Simulation summary

| Formula | Space group | Case | Method | Remark | Result |
|---|---|---|---|---|---|
| Fe3Ni6Ir | P21/m | - | r2SCAN meta-GGA | - | mean Bader basin volume (Fe) 10.5 Å³; mean Bader basin volume (Ni) 11.1 Å³; mean Bader basin volume (Ir) 15.8 Å³ |
| Ba₂LaO₆Pa | No. 14 | - | r2SCAN meta-GGA | - | mean electron effective mass 35.00 electron masses |
| AlEuH₆Na | No. 216 | - | r2SCAN+U | - | mean spins with what they induce (Eu) 7 μB |
| calcium closo-dodecaborate | No. 15 | at 300 K | r2SCAN meta-GGA | - | isochoric heat capacity 1.59 MJ/(m³ K) |
| Ba₃Bi₄Mg₂ | No. 12 | - | r2SCAN+rVV10 | - | nearest neighbours (Mg–Bi) 2.94 Å; nearest neighbours (Bi–Bi) 3.01 Å; nearest neighbours (Ba–Bi) 3.50 Å |
| AlFe₄Zr | No. 216 | - | r2SCAN meta-GGA | - | shear modulus 75 GPa |
| amorphous (ZnO)₀.₅₁(GeO₂)₀.₃(WO₃)₀.₁₉ | - | - | r2SCAN+rVV10 | a learned potential made the glass | mean Born charge (Ge) 3.46 e; mean Born charge (O) -1.87 e; mean Born charge (W) 4.97 e; mean Born charge (Zn) 2.31 e |
| CsNbS₄Tl₂ | No. 121 | - | r2SCAN+rVV10 shifted to the HSE06 gap | - | refractive index at 589 nm (across c) 2.68; refractive index at 589 nm (along c) 2.40 |
| magnesium manganese(III) oxide | No. 160 | - | SCAN+rVV10 | not the ground state; doubtful: it includes the strain energy of another functional's geometry | formation energy -2.42 eV per atom |
| MgGa2Se2S2 | R-3m | at 300 K | r2SCAN+rVV10 | - | frequency below which heat is carried in 100 nm grains (50%) 76 cm-1; frequency below which heat is carried in 100 nm grains (90%) 135 cm-1 |
| MoNiPt₆ | No. 123 | - | r2SCAN meta-GGA | - | magnetisation 0.040 T; spin polarisation at Fermi level 13 % |
| Mg₇Sr₆ | No. 166 | - | r2SCAN meta-GGA | - | width of hyperbolic range 0.00 eV; mean interband ε2 from 800 to 2500 nm 31 |
| Cu2Al3 | P-3m1 | on the lattice of Ru2Al3 | PET-OMat-S (machine-learned potential) | - | lowest optical phonon at the zone centre (negative if imaginary) 97.89 cm⁻¹ |
| Pnma Ru4Si3(010) on R-3 CaPtF6(01-12) | - | - | r2SCAN+rVV10 | this method failed a lab check: work of separation | work of separation 0.812 J/m² |
| manganese arsenide (101̄0) [P6₃/mmc]/boron nitride (0001) [P6₃/mmc] | - | - | r2SCAN+rVV10 | - | shortest distance across 3.38 Å; interface dipole 0.236 eV |
| Hf₂O₃Se | No. 166 | - | r2SCAN+rVV10 | - | net magnetic moment 0.00 μB per atom |
| CsGdMnS₃ | No. 63 | - | HSE06 hybrid DFT | - | calculated band gap 3.09 eV |
| NaInSiF6 | P312 | - | r2SCAN meta-GGA | - | density 3.200 g/cm³; mean distance to the nearest neighbour 1.883 Å; lattice constant a 5.485 Å; lattice constant c 5.573 Å |
| amorphous Ge₂₈Se₆₂S₁₀ (at.%) | - | - | r2SCAN+rVV10 | a learned potential made the glass; this method failed its lab check; its conductivities tend to be low | Allen-Feldman thermal conductivity (600 K) 0.140 W/(m K) |
| BaO₈OsP₂ | No. 12 | - | r2SCAN meta-GGA | - | nearest neighbours (P–O) 1.51 Å; nearest neighbours (Os–O) 1.96 Å; nearest neighbours (Ba–O) 2.78 Å |
| Ga₃Mg₂Sc | No. 123 | - | r2SCAN meta-GGA | - | width of hyperbolic range 0.00 eV; mean interband ε2 from 800 to 2500 nm 56 |
| kusachiite (copper bismuthate) | - | - | r2SCAN+U with the gap of HSE06, with independent particles | - | film's extinction coefficient k at 248 nm 0.36; film's refractive index n at 248 nm 3.03 |
| F₆RhSr | No. 148 | - | r2SCAN meta-GGA | - | magnetisation 0.094 T |
| CuF₆LiRb | No. 74 | - | r2SCAN meta-GGA | - | mean Bader charge (Rb) 0.94 e; mean Bader charge (Li) 0.92 e; mean Bader charge (Cu) 1.81 e; mean Bader charge (F) -0.61 e |